Computed values

formula	space group	theory	phonon free energy at 50 K [meV/atom]	phonon free energy at 100 K [meV/atom]	phonon free energy at 200 K [meV/atom]	phonon free energy at 298 K [meV/atom]	phonon free energy at 600 K [meV/atom]	phonon free energy at 1000 K [meV/atom]
Hf(SO4)2·4H2O	Fddd	r²SCAN+rVV10	168	167	161	150	92	-29
CrO8VY2	F222	r²SCAN+U	72	70	61	45	-40	-208
alpha-SiZr	-	r²SCAN	47	45	35	15	-87	-280
Fe3H6KO14Se2	R-3m	r²SCAN+U	126	125	117	103	31	-115